First-principles data

PBEsol+DMFT gives Sb substituting for Co in C15 TaCo2 (Fd-3m) (1 in 16) a largest local d moment surviving at long times in the paramagnet of 0.248 Bohr magnetons and a maximum instantaneous local moment of a d shell of 1.505 Bohr magnetons. PBEsol+DMFT predicts that RuTa₃ (P4/mmm) has a largest local d moment surviving at long times in the paramagnet of 0.051 Bohr magnetons, a maximum instantaneous local moment of a d shell of 1.505 Bohr magnetons and a m*/m_band of 1.035. PBEsol+DMFT gives Ni₃Mo (P6₃/mmc) a largest local d moment surviving at long times in the paramagnet of 0.261 Bohr magnetons, a maximum instantaneous local moment of a d shell of 1.800 Bohr magnetons and a m*/m_band of 1.336. PBEsol+DMFT predicts that CdVI₄ (C2/m) has a largest local d moment surviving at long times in the paramagnet of 3.028 Bohr magnetons and a maximum instantaneous local moment of a d shell of 3.123 Bohr magnetons. PBEsol+DMFT predicts that a Cr-for-Al substitution in B2 iron monoaluminide (1 in 16) has a largest local d moment surviving at long times in the paramagnet of 0.508 Bohr magnetons and a maximum instantaneous local moment of a d shell of 1.880 Bohr magnetons. PBEsol+DMFT gives CoTaSi (F4̄3m) a largest local d moment surviving at long times in the paramagnet of 0.000 Bohr magnetons and a maximum instantaneous local moment of a d shell of 1.365 Bohr magnetons. PBEsol+DMFT gives PtRh₂Fe (I4̄m2) a largest local d moment surviving at long times in the paramagnet of 2.672 Bohr magnetons and a maximum instantaneous local moment of a d shell of 2.890 Bohr magnetons. PBEsol+DMFT predicts that AuPdZr₂ (P4/mmm) has a largest local d moment surviving at long times in the paramagnet of 0.000 Bohr magnetons, a maximum instantaneous local moment of a d shell of 0.769 Bohr magnetons and a m*/m_band of 1.004.